Simulation summary

DFT-r2SCAN gives Sc₆VTe₂ [P6̄2m, #189] (remark: metallic, and in good metals electrons carry most of the heat) a ratio of bulk to shear moduli (K/G) of 1.62, a longitudinal sound velocity v_L of 5.02 km/s, a shear sound velocity of 2.92 km/s, a mean sound velocity v_m of 3.24 km/s, a Debye temperature of 340 K and a κ_L,min of 0.75 W/m·K.

DFT-r2SCAN predicts that YBi₂O₄I [P4/mmm, #123] has a ratio of bulk to shear moduli (K/G) of 1.76, a longitudinal sound velocity v_L of 4.05 km/s, a shear sound velocity of 2.30 km/s, a mean sound velocity v_m of 2.56 km/s, a Debye temperature of 288 K and a κ_L,min of 0.69 W/m·K.

DFT-r2SCAN predicts that Y₄Si₂C [C2/m, #12] (remark: metallic, and in good metals electrons carry most of the heat) has a ratio of bulk to shear moduli (K/G) of 1.69, a longitudinal sound velocity v_L of 5.58 km/s, a shear sound velocity of 3.21 km/s, a mean sound velocity v_m of 3.56 km/s, a Debye temperature of 379 K and a κ_L,min of 0.85 W/m·K.

r2SCAN+U gives pyroxene LiGe₂VO₆ a ratio of bulk to shear moduli (K/G) of 1.72, a longitudinal sound velocity v_L of 6.41 km/s, a shear sound velocity of 3.66 km/s, a mean sound velocity v_m of 4.07 km/s, a Debye temperature of 544 K and a κ_L,min of 1.5 W/m·K.

DFT-r2SCAN predicts that ZrRu₃B₂ [P6/mmm, #191] (remark: metallic, and in good metals electrons carry most of the heat) has a ratio of bulk to shear moduli (K/G) of 2.22, a longitudinal sound velocity v_L of 6.82 km/s, a shear sound velocity of 3.62 km/s, a mean sound velocity v_m of 4.04 km/s, a Debye temperature of 518 K and a κ_L,min of 1.4 W/m·K.

DFT-r2SCAN predicts that LaNiIn₃ [I4mm, #107] (remark: metallic, and in good metals electrons carry most of the heat) has a ratio of bulk to shear moduli (K/G) of 2.50, a longitudinal sound velocity v_L of 3.84 km/s, a shear sound velocity of 1.96 km/s, a mean sound velocity v_m of 2.20 km/s, a Debye temperature of 228 K and a κ_L,min of 0.53 W/m·K.

DFT-r2SCAN gives Y₄Sc₂C₃S₃ [C2/c, #15] a ratio of bulk to shear moduli (K/G) of 1.44, a longitudinal sound velocity v_L of 7.04 km/s, a shear sound velocity of 4.23 km/s, a mean sound velocity v_m of 4.67 km/s, a Debye temperature of 532 K and a κ_L,min of 1.3 W/m·K.

r2SCAN+rVV10 predicts that KTl₂VSe₄ [I4̄2m, #121] has a ratio of bulk to shear moduli (K/G) of 3.30, a longitudinal sound velocity v_L of 2.44 km/s, a shear sound velocity of 1.13 km/s, a mean sound velocity v_m of 1.28 km/s, a Debye temperature of 124 K and a κ_L,min of 0.28 W/m·K.

r2SCAN+rVV10 gives In₅Se₅Cl [P2₁/m, #11] a ratio of bulk to shear moduli (K/G) of 2.02, a longitudinal sound velocity v_L of 3.26 km/s, a shear sound velocity of 1.78 km/s, a mean sound velocity v_m of 1.99 km/s, a Debye temperature of 199 K and a κ_L,min of 0.43 W/m·K.

DFT-r2SCAN gives Mg₈InSn₄ [Pm3̄m, #221] (remark: metallic, and in good metals electrons carry most of the heat) a ratio of bulk to shear moduli (K/G) of 2.60, a longitudinal sound velocity v_L of 4.14 km/s, a shear sound velocity of 2.09 km/s, a mean sound velocity v_m of 2.34 km/s, a Debye temperature of 238 K and a κ_L,min of 0.54 W/m·K.

DFT-r2SCAN gives Ti₄CoC₂ [Cmcm, #63] (remark: metallic, and in good metals electrons carry most of the heat) a ratio of bulk to shear moduli (K/G) of 1.61, a longitudinal sound velocity v_L of 8.14 km/s, a shear sound velocity of 4.75 km/s, a mean sound velocity v_m of 5.26 km/s, a Debye temperature of 680 K and a κ_L,min of 1.8 W/m·K.

DFT-r2SCAN predicts that Sc6HfS8 [Fm-3m] (remark: metallic, and in good metals electrons carry most of the heat) has a ratio of bulk to shear moduli (K/G) of 1.62, a longitudinal sound velocity v_L of 6.41 km/s, a shear sound velocity of 3.73 km/s, a mean sound velocity v_m of 4.14 km/s, a Debye temperature of 465 K and a κ_L,min of 1.1 W/m·K.

DFT-r2SCAN predicts that Ca3Ga2N4 [C2/m] has a ratio of bulk to shear moduli (K/G) of 1.63, a longitudinal sound velocity v_L of 7.00 km/s, a shear sound velocity of 4.07 km/s, a mean sound velocity v_m of 4.51 km/s, a Debye temperature of 552 K and a κ_L,min of 1.4 W/m·K.

DFT-r2SCAN predicts that Sr6MgIn [I4/mmm] (remark: metallic, and in good metals electrons carry most of the heat) has a ratio of bulk to shear moduli (K/G) of 1.48, a longitudinal sound velocity v_L of 3.23 km/s, a shear sound velocity of 1.92 km/s, a mean sound velocity v_m of 2.13 km/s, a Debye temperature of 178 K and a κ_L,min of 0.31 W/m·K.

r2SCAN+U predicts that Ca2V3O8 [C2/m] has a ratio of bulk to shear moduli (K/G) of 2.29, a longitudinal sound velocity v_L of 7.37 km/s, a shear sound velocity of 3.88 km/s, a mean sound velocity v_m of 4.33 km/s, a Debye temperature of 563 K and a κ_L,min of 1.6 W/m·K.

DFT-r2SCAN gives orthorhombic perovskite PrInO₃ a ratio of bulk to shear moduli (K/G) of 2.51, a longitudinal sound velocity v_L of 5.85 km/s, a shear sound velocity of 2.98 km/s, a mean sound velocity v_m of 3.34 km/s, a Debye temperature of 414 K and a κ_L,min of 1.1 W/m·K.